Computed values

Ag2 Br8 Mg3 (space group C2/m) was studied in HSE06, where its theoretical least direct gap equals 4.20 eV and its theoretical band gap with spin-orbit coupling equals 4.15 eV.
Within r²SCAN, Cu1 Mg2 O6 Te1 (space group P1) is found to have a theoretical least direct gap of 1.31 eV and a theoretical band gap with spin-orbit coupling of 1.22 eV.
Within HSE06, C$_{15}$H$_{17}$ClN$_{2}$ (space group P-1) is found to have a theoretical least direct gap of 4.43 eV and a theoretical band gap with spin-orbit coupling of 4.42 eV.
Within HSE06, In1 Mg1 Sc1 Se3 (space group Cmcm) is found to have a theoretical least direct gap of 2.27 eV and a theoretical band gap with spin-orbit coupling of 1.86 eV.
Al2 Mg3 Se6 (space group R-3m) was studied in HSE06, where its theoretical least direct gap equals 2.18 eV and its theoretical band gap with spin-orbit coupling equals 2.04 eV.
Within HSE06, Na2MgFeF7 (space group Imma) is found to have a theoretical least direct gap of 5.39 eV.
α-Li$_{3}$BN$_{2}$ was studied in HSE06, where its theoretical least direct gap equals 5.24 eV and its theoretical band gap with spin-orbit coupling equals 4.67 eV.
Within r²SCAN, CsUO2(NO3)3 (space group R-3c) is found to have a theoretical least direct gap of 3.08 eV and a theoretical band gap with spin-orbit coupling of 2.72 eV.
Within HSE06, C$_{14}$H$_{10}$F$_{6}$N$_{6}$ (space group C2/c) is found to have a theoretical least direct gap of 4.20 eV and a theoretical band gap with spin-orbit coupling of 4.20 eV.
Cr1 F5 Tl2 (space group P4/mmm) was studied in r2SCAN+U, where its theoretical least direct gap equals 3.18 eV and its theoretical band gap with spin-orbit coupling equals 3.00 eV.
C$_{17}$H$_{12}$N$_{2}$O (space group P-1) was studied in HSE06, where its theoretical least direct gap equals 2.80 eV and its theoretical band gap with spin-orbit coupling equals 2.78 eV.
Within r2SCAN+rVV10, Bi4Po2O9Br2 (space group P4mm) is found to have a theoretical least direct gap of 2.34 eV and a theoretical band gap with spin-orbit coupling of 1.94 eV.
H6 K2 Nb1 (space group P-62m) was studied in r²SCAN, where its theoretical least direct gap equals 0.65 eV.
La2 O5 Sr2 (space group Cmcm) was studied in HSE06, where its theoretical least direct gap equals 4.58 eV and its theoretical band gap with spin-orbit coupling equals 4.48 eV.
Within HSE06, Ag1 Br5 Rb1 Sc1 (space group C2/c) is found to have a theoretical least direct gap of 3.50 eV and a theoretical band gap with spin-orbit coupling of 3.46 eV.
Within HSE06, Ca4 O6 Sn1 (space group R-3c) is found to have a theoretical least direct gap of 5.36 eV, a theoretical band gap with spin-orbit coupling of 5.18 eV, a density of 4.21 g/cm³ and an energy above competing phases of 97 meV/atom.
Bi2NpMoO8 (space group C2/m) was studied in r2SCAN+U, where its theoretical least direct gap equals 1.01 eV and its theoretical band gap with spin-orbit coupling equals 0.90 eV.
Within HSE06, Br1 H1 O1 Sn1 (space group C2/m) is found to have a theoretical least direct gap of 2.84 eV, a theoretical band gap with spin-orbit coupling of 2.77 eV and a theoretical least direct gap with spin-orbit coupling of 2.80 eV.
P1 Rb3 (space group P6$_{3}$/mmc) was studied in r2SCAN+rVV10, where its theoretical least direct gap equals 0.39 eV.
In the lab, AlF3 (R-3c) shows a band gap of 11.0 eV (approximate value). η-AlF$_{3}$ was studied in HSE06, where its theoretical least direct gap equals 10.77 eV.
Hf2 La1 Na1 O6 (space group Pmn2$_{1}$) was studied in HSE06, where its theoretical least direct gap equals 5.74 eV.
MgCdTe2 (space group R3m) was studied in HSE06, where its theoretical least direct gap equals 2.22 eV, its theoretical band gap with spin-orbit coupling equals 1.92 eV and its theoretical least direct gap with spin-orbit coupling equals 1.92 eV.
Rb2CaNp3O12 (space group C2/m) was studied in r2SCAN+U, where its theoretical least direct gap equals 1.45 eV and its theoretical band gap with spin-orbit coupling equals 1.03 eV.
Ca2CdN2 (space group I4/mmm) was studied in HSE06, where its theoretical least direct gap equals 1.72 eV.
Ba1 La2 Mn1 O6 (space group C2/m) was studied in r2SCAN+U, where its theoretical least direct gap equals 1.97 eV.
Within GW (G0W0@HSE06), Hg3CdTe4 (space group P-43m) is found to have a theoretical least direct gap of 0.43 eV, a quasiparticle weight at valence top of 0.74 and a quasiparticle weight at conduction bottom of 0.76.
LiAgCuCl4 (space group Imma) was studied in HSE06, where its theoretical least direct gap equals 1.93 eV.
Within HSE06, HgGaSbTe (space group Pmn21) is found to have a theoretical least direct gap of 0.39 eV.
Within HSE06, C$_{10}$H$_{12}$ClN$_{3}$O$_{3}$S (space group Cc) is found to have a theoretical least direct gap of 4.88 eV and a theoretical band gap with spin-orbit coupling of 4.88 eV.
As measured, CdSe (F-43m) has a band gap of 1.7 eV (sphalerite, 300 K, direct) and a density of 5.66 g/cm³ (zinc blende). Within HSE06+D3, cubic CdSe (space group F-43m) is found to have a theoretical least direct gap of 1.58 eV, a theoretical band gap with spin-orbit coupling of 1.45 eV, a density of 5.73 g/cm³ and an energy above competing phases of -348 meV/atom.
Within r2SCAN+rVV10, LaCm$_{3}$O$_{4}$Br$_{4}$ (space group Amm2) is found to have a theoretical least direct gap of 3.99 eV.
Within HSE06, CuInZrTe3 (space group Cmcm) is found to have a theoretical least direct gap of 0.11 eV and a theoretical band gap with spin-orbit coupling of 0.00 eV.